[r2SCAN+U] SrMgNi(PO4)2 (P-1): mean atoms-in-molecules (AIM) basin volume for Sr = 16.9 Å^3, mean atoms-in-molecules (AIM) basin volume for Mg = 5.0 Å^3, mean atoms-in-molecules (AIM) basin volume for Ni = 8.8 Å^3, mean atoms-in-molecules (AIM) basin volume for P = 2.8 Å^3, mean atoms-in-molecules (AIM) basin volume for O = 14.5 Å^3
[DFT-r2SCAN] Pd6CuSn (P4/mmm): mean atoms-in-molecules (AIM) basin volume for Pd = 15.7 Å^3, mean atoms-in-molecules (AIM) basin volume for Cu = 11.6 Å^3, mean atoms-in-molecules (AIM) basin volume for Sn = 15.1 Å^3
[r2SCAN+U] MgNb4VO12 (P1): mean atoms-in-molecules (AIM) basin volume for Mg = 4.8 Å^3, mean atoms-in-molecules (AIM) basin volume for Nb = 9.3 Å^3, mean atoms-in-molecules (AIM) basin volume for V = 9.4 Å^3, mean atoms-in-molecules (AIM) basin volume for O = 13.8 Å^3
[DFT-r2SCAN] Cu3Au-type VPt3: mean atoms-in-molecules (AIM) basin volume for V = 9.2 Å^3, mean atoms-in-molecules (AIM) basin volume for Pt = 16.7 Å^3
[DFT-r2SCAN] Ba2Mg(PO4)2 (P2_1/c): mean atoms-in-molecules (AIM) basin volume for Ba = 25.0 Å^3, mean atoms-in-molecules (AIM) basin volume for Mg = 4.8 Å^3, mean atoms-in-molecules (AIM) basin volume for P = 2.8 Å^3, mean atoms-in-molecules (AIM) basin volume for O = 16.2 Å^3
[DFT-r2SCAN] Ta2Nb3Ru2 (C2/m): mean atoms-in-molecules (AIM) basin volume for Ta = 15.6 Å^3, mean atoms-in-molecules (AIM) basin volume for Nb = 15.5 Å^3, mean atoms-in-molecules (AIM) basin volume for Ru = 19.3 Å^3
[DFT-r2SCAN] Ni2Cu3Ga (Cmcm): mean atoms-in-molecules (AIM) basin volume for Ni = 11.6 Å^3, mean atoms-in-molecules (AIM) basin volume for Cu = 11.2 Å^3, mean atoms-in-molecules (AIM) basin volume for Ga = 11.8 Å^3
[r2SCAN+rVV10] CsK2CdCl5 (Immm): mean atoms-in-molecules (AIM) basin volume for Cs = 39.2 Å^3, mean atoms-in-molecules (AIM) basin volume for K = 21.4 Å^3, mean atoms-in-molecules (AIM) basin volume for Cd = 15.2 Å^3, mean atoms-in-molecules (AIM) basin volume for Cl = 33.8 Å^3
[DFT-r2SCAN] LaNiCN (P4/nmm): mean atoms-in-molecules (AIM) basin volume for La = 18.3 Å^3, mean atoms-in-molecules (AIM) basin volume for Ni = 10.9 Å^3, mean atoms-in-molecules (AIM) basin volume for C = 8.6 Å^3, mean atoms-in-molecules (AIM) basin volume for N = 12.3 Å^3
[DFT-r2SCAN] RhAuZn2 (P4/mmm): mean atoms-in-molecules (AIM) basin volume for Rh = 16.6 Å^3, mean atoms-in-molecules (AIM) basin volume for Au = 19.3 Å^3, mean atoms-in-molecules (AIM) basin volume for Zn = 10.8 Å^3
[r2SCAN+rVV10] TlBiIn2I6 (R3): mean atoms-in-molecules (AIM) basin volume for Tl = 32.5 Å^3, mean atoms-in-molecules (AIM) basin volume for Bi = 24.6 Å^3, mean atoms-in-molecules (AIM) basin volume for In = 34.2 Å^3, mean atoms-in-molecules (AIM) basin volume for I = 51.9 Å^3
[DFT-r2SCAN] SrYSn6 (P4/mmm): mean atoms-in-molecules (AIM) basin volume for Sr = 18.6 Å^3, mean atoms-in-molecules (AIM) basin volume for Y = 17.4 Å^3, mean atoms-in-molecules (AIM) basin volume for Sn = 30.1 Å^3
[DFT-r2SCAN] CaPt8P2 (C2/m): mean atoms-in-molecules (AIM) basin volume for Ca = 12.4 Å^3, mean atoms-in-molecules (AIM) basin volume for Pt = 17.8 Å^3, mean atoms-in-molecules (AIM) basin volume for P = 11.6 Å^3
[DFT-r2SCAN] Ca2Pt3CuGe4 (P-4m2): mean atoms-in-molecules (AIM) basin volume for Ca = 13.6 Å^3, mean atoms-in-molecules (AIM) basin volume for Pt = 24.9 Å^3, mean atoms-in-molecules (AIM) basin volume for Cu = 15.2 Å^3, mean atoms-in-molecules (AIM) basin volume for Ge = 17.0 Å^3
[DFT-r2SCAN] Y7Ge3N2 (Cmmm): mean atoms-in-molecules (AIM) basin volume for Y = 16.8 Å^3, mean atoms-in-molecules (AIM) basin volume for Ge = 37.2 Å^3, mean atoms-in-molecules (AIM) basin volume for N = 14.6 Å^3
[r2SCAN+rVV10] C3H7N5O6 (P-1): mean atoms-in-molecules (AIM) basin volume for C = 5.0 Å^3, mean atoms-in-molecules (AIM) basin volume for H = 2.0 Å^3, mean atoms-in-molecules (AIM) basin volume for O = 16.2 Å^3, mean atoms-in-molecules (AIM) basin volume for N = 12.0 Å^3
[DFT-r2SCAN] MnNi14Zn (Amm2): mean atoms-in-molecules (AIM) basin volume for Mn = 10.0 Å^3, mean atoms-in-molecules (AIM) basin volume for Ni = 10.9 Å^3, mean atoms-in-molecules (AIM) basin volume for Zn = 10.6 Å^3
[DFT-r2SCAN] NaCa2GaF8 (Cmmm): mean atoms-in-molecules (AIM) basin volume for Na = 8.7 Å^3, mean atoms-in-molecules (AIM) basin volume for Ca = 11.9 Å^3, mean atoms-in-molecules (AIM) basin volume for Ga = 6.5 Å^3, mean atoms-in-molecules (AIM) basin volume for F = 16.3 Å^3
[DFT-r2SCAN] RhPt6Sn (P4/mmm): mean atoms-in-molecules (AIM) basin volume for Rh = 13.6 Å^3, mean atoms-in-molecules (AIM) basin volume for Pt = 16.4 Å^3, mean atoms-in-molecules (AIM) basin volume for Sn = 13.3 Å^3
[r2SCAN+rVV10] CsPuH2Br8 (P-1): mean atoms-in-molecules (AIM) basin volume for Cs = 38.6 Å^3, mean atoms-in-molecules (AIM) basin volume for Pu = 17.9 Å^3, mean atoms-in-molecules (AIM) basin volume for H = 5.2 Å^3, mean atoms-in-molecules (AIM) basin volume for Br = 37.5 Å^3
[DFT-r2SCAN] Rb2Pd(NO2)2Cl2 (Cmce): mean atoms-in-molecules (AIM) basin volume for Rb = 27.7 Å^3, mean atoms-in-molecules (AIM) basin volume for Pd = 16.6 Å^3, mean atoms-in-molecules (AIM) basin volume for N = 7.7 Å^3, mean atoms-in-molecules (AIM) basin volume for Cl = 29.1 Å^3, mean atoms-in-molecules (AIM) basin volume for O = 17.2 Å^3
[r2SCAN+U] Ca3MnO4 (Pmmm): mean atoms-in-molecules (AIM) basin volume for Ca = 11.3 Å^3, mean atoms-in-molecules (AIM) basin volume for Mn = 11.0 Å^3, mean atoms-in-molecules (AIM) basin volume for O = 14.9 Å^3
[DFT-r2SCAN] BiRhSe (P213): mean atoms-in-molecules (AIM) basin volume for Bi = 23.4 Å^3, mean atoms-in-molecules (AIM) basin volume for Rh = 18.1 Å^3, mean atoms-in-molecules (AIM) basin volume for Se = 22.2 Å^3
[r2SCAN+rVV10] K2CrP2S7 (C2/m): mean atoms-in-molecules (AIM) basin volume for K = 21.6 Å^3, mean atoms-in-molecules (AIM) basin volume for Cr = 9.9 Å^3, mean atoms-in-molecules (AIM) basin volume for P = 10.5 Å^3, mean atoms-in-molecules (AIM) basin volume for S = 30.5 Å^3